{"compound": "cesium platinum arsenide (Cs₄PtAs₂)", "space_group": "R3̄m", "method": "r²SCAN+rVV10", "sizes of spin moments (with spin-orbit coupling, Pt) [μB]": 0.47, "sizes of spin moments (with spin-orbit coupling, As) [μB]": 0.18}
{"compound": "lithium manganese tin sulfide (Li₂MnSnS₄)", "space_group": "Pna2₁", "method": "r2SCAN", "sizes of spin moments (with spin-orbit coupling, Mn) [μB]": 4.20}
{"compound": "AcPuN2I", "space_group": "P21/m", "method": "r²SCAN+rVV10", "sizes of spin moments (with spin-orbit coupling, Pu) [μB]": 3.31}
{"compound": "Rb2PuO2Br4", "space_group": "C2/m", "method": "r²SCAN+rVV10", "sizes of spin moments (with spin-orbit coupling, Pu) [μB]": 1.49, "net spin moment (with spin-orbit coupling) [μB per formula unit]": 1.87}